DFT results

We ran r²SCAN on Y<sub>2</sub>Au<sub>3</sub>Zn<sub>4</sub>Al (P-4m2) and found that its L* is 80, its a* is 5, its CIE 1976 b* coordinate is 13 and its chroma C* is 14. We ran r²SCAN on Hf<sub>5</sub>Zr<sub>2</sub>N<sub>2</sub> (C2/m) and found that its L* is 78, its a* is 0.00, its CIE 1976 b* coordinate is 5 and its chroma C* is 5. We ran r2SCAN+rVV10 on LaY<sub>4</sub>As<sub>5</sub> (C2/m) and found that its L* is 66, its a* is 2, its CIE 1976 b* coordinate is 0.00 and its chroma C* is 2. When BaPuO<sub>2</sub> (R-3m) is calculated with r2SCAN+U, the L* is 61, the a* is 9, the CIE 1976 b* coordinate is 18 and the chroma C* is 21. When ZrCuAu (I4mm) is calculated with r²SCAN, the L* is 78, the a* is -2, the CIE 1976 b* coordinate is 9 and the chroma C* is 9. We ran r²SCAN on Sc<sub>2</sub>RuPt (Fm-3m) and found that its L* is 72, its a* is 10, its CIE 1976 b* coordinate is 9 and its chroma C* is 13. When Y<sub>4</sub>IrTe<sub>2</sub>S (P2/m) is calculated with r2SCAN+rVV10, the L* is 62, the a* is -4, the CIE 1976 b* coordinate is -6 and the chroma C* is 7. When HfFeCo (Imma) is calculated with r²SCAN, the L* is 81, the a* is 0.00, the CIE 1976 b* coordinate is 2 and the chroma C* is 2.